Within r2SCAN meta-GGA, ScMoN2 (P-4m2) is found to have a cell volume V of 169.9 Å³ and a number of atoms in the cell of 16.
Within DFT (PBEsol), TiNbAl (P63/mmc) is found to have a unit-cell volume of 98.05 Å³ and a number of formula units Z of 2.
Mg2Pd3Sb (P-3m1) was studied in DFT-LDA, where its volume of the conventional unit cell (6 atoms) equals 96.27 Å³.
Within r2SCAN meta-GGA, MoAl3B8 (Fmmm) is found to have a conventional cell volume of 408.0 Å³, a number of formula units Z of 4 and a volume per atom of 8.500 Å³.
BaLa4Mn5O15 (C2/m) was studied in r2SCAN+U, where its unit cell volume equals 597.5 Å³, its number of atoms in the cell equals 50 and its volume per atom equals 11.95 Å³.
CsK2Bi (Fm-3m) was studied in r2SCAN+rVV10, where its cell volume (16 atoms) equals 655.7 Å³.
MnIr2Sn4 (R-3m) was studied in DFT (PBEsol) (remark: not the ground state), where its volume of the conventional unit cell (hexagonal axes) equals 398.5 Å³ and its number of formula units Z equals 3.
Within PET-OMat-S (machine-learned potential), ScIn3N4 (Pm) is found to have a unit cell volume of 125.7 Å³ and a number of formula units Z of 1.